phosphorus(V) chloride (No. 14) was studied in GW (G0W0 from PBE), where its calculated smallest direct gap equals 5.279 eV.

TiMnCo₂Ir₂Ga₂ (No. 115) was studied in DFT-PBEsol, where its resistivity ρ at 300 K equals 26.0 uOhm cm.

Ti2Pt2GaAl (P-6m2) was studied in DFT-r2SCAN, where its formation energy equals -0.94 eV per atom.

Within DFT-r2SCAN, Y₂Zn₅Al₃ (No. 115) is found to have an ε_2 at 0.5 eV excluding the intraband (Drude) term of 54, an ε_2 at 0.75 eV excluding the intraband (Drude) term of 24, an ε_2 at 1 eV excluding the intraband (Drude) term of 19, an ε_2 at 1.25 eV excluding the intraband (Drude) term of 25, an ε_2 at 1.5 eV excluding the intraband (Drude) term of 32 and an ε_2 at 2 eV excluding the intraband (Drude) term of 23.

Within DFT-r2SCAN, WRh4Pt4 (I4/mmm) is found to have an unscreened free-electron (Drude) plasma energy of 5.66 eV, a lowest principal unscreened plasma frequency of 5.54 eV, a LSPR quality factor −ε′/ε″ (λ = 633 nm) of 0.35, a total solar absorptance of an opaque surface of 26 %, a daylight transmittance of a 10 nm film of 9 % and a hyperbolic bandwidth of 0.00 eV.

Ba₂MgReN₄ (No. 11) was studied in DFT-r2SCAN, where its 5p-projected electron count per Ba site in the occupied bands equals 5.8, its DOS-weighted average of E − E_F over occupied Ba 5p states equals -14.37 eV, its 5d-projected electron count per Re site in the occupied bands equals 4.4, its DOS-weighted average of E − E_F over occupied Re 5d states equals -6.58 eV, its 2p-projected electron count per N site in the occupied bands equals 4.4 and its DOS-weighted average of E − E_F over occupied N 2p states equals -4.93 eV.

Within DFT-r2SCAN, Ba₂MgSeO₆ (No. 225) (at 600 K) is found to have a phonon thermal conductivity of 4.2 W/mK, a lattice thermal conductivity κ_l in the absence of isotopic disorder of 4.2 W/mK, a lattice thermal conductivity at a grain size of 100 nm of 3.1 W/mK, a lattice thermal diffusivity of 1.4 mm²/s, an isochoric volumetric heat capacity of 3.08 MJ/(m³ K) and a heat-capacity-weighted mean anharmonic linewidth relative to frequency (%) of 5.4.

a film of Cr₃C₂(100) (Pnma) on CuAlO₂(01-12) (R-3m) was studied in r2SCAN+rVV10, where its minimum atom–atom distance between film and substrate equals 1.98 Å and its interface dipole (ID) equals 0.141 eV.

AgCuInGaSe4 (I-4) was studied in r2SCAN+rVV10, where its volume per atom equals 24.3 Å³/atom.

Within r2SCAN + SOC, Ag₂In₂TeSe₃ (No. 5) (remark: The undoped crystal's own electrons and holes change the coefficient by 10 μV/K or more up to 10¹⁸ per cm³ at 600 K and up to 10¹⁹ at 900 K, and the second set's often at heavier doping and lower temperature too. Those values, of which some even have their sign reversed, hang on the gap, and on giving electrons and holes the same relaxation time. r2SCAN usually makes a gap too narrow. HSE06 gives these bands a gap of 0.85 eV) is found to have an intrinsic S at room temperature of -486 μV/K, an intrinsic S at 600 K of -262 μV/K and an intrinsic S at 900 K of -182 μV/K.

Within HSE06 + SOC, hole carriers in HfGeTe₄ (No. 36) is found to have an absolute Seebeck coefficient S(T = 900 K) at doping level N = 1e+18 cm⁻³ of 162 μV/K, an absolute Seebeck coefficient S(T = 900 K) at doping level N = 1e+19 cm⁻³ of 341 μV/K, an absolute Seebeck coefficient S(T = 900 K) at doping level N = 1e+20 cm⁻³ of 189 μV/K and an absolute Seebeck coefficient S(T = 900 K) at doping level N = 1e+21 cm⁻³ of 78 μV/K.

Within DFT-r2SCAN, RbAlSi (P4/nmm) is found to have an unscreened free-electron (Drude) plasma energy of 2.11 eV, a lowest principal unscreened plasma frequency of 0.14 eV, a lowest plasmon energy of 0.68 eV, a photon-energy span of the clear window above the plasmon of 0.00 eV, a total solar absorptance of an opaque surface of 63 % and a daylight transmittance of a 10 nm film of 37 %.